DFT results

Sr3PdAs4 in Immm by GGA-PBEsol → conventional cell volume 422.2 Å³, number of atoms in the cell 16
orthorhombic distrontium iridium tetroxide in Cmce by r²SCAN → volume of the conventional unit cell (Z = 4) 388.6 Å³, volume per atom 13.88 Å³
triclinic C16H12N8Te2 in P-1 by rVV10 → unit cell volume 425.5 Å³, number of atoms in the cell 38
orthorhombic HfZr2Se6 in Immm by PET-MAD-S 1.6 (machine-learned potential) → cell volume (Z = 2) 418.5 Å³
monoclinic rubidium triborate in Cc by r²SCAN → volume of the conventional unit cell 443.5 Å³, number of formula units Z 4, volume per atom 12.32 Å³
monoclinic Na2SeS4 in C2/c by HSE06+D3 → unit-cell volume (Z = 8) 1211 Å³
cubic CsPd2H in Fd-3m by MACE-MPA-0 (machine-learned potential) → volume of the unit cell 618.5 Å³, number of formula units Z 8, volume per atom 19.33 Å³
tetragonal ordered Ti0.25Zr0.75O2 in I-42m by r2SCAN+rVV10 → unit cell volume 263.8 Å³, number of atoms in the cell 24, volume per atom 10.99 Å³
orthorhombic Pb3Ni2Se5 in Cmmm by rev-vdW-DF2 → volume of the conventional unit cell (Z = 2) 480.8 Å³, volume per atom 24.04 Å³
tetragonal CdSnSSe in P4/mmm by GGA-PBE → cell volume 97.18 Å³, number of formula units Z 1
tetragonal Na2SnBrI3 in I4mm by PET-OMat-S (machine-learned potential) → cell volume V 625.7 Å³, number of formula units Z 2, volume per atom 44.69 Å³
tetragonal Ni5Pd in P4/mmm by PET-OMat-S (machine-learned potential) → cell volume (Z = 1) 69.59 Å³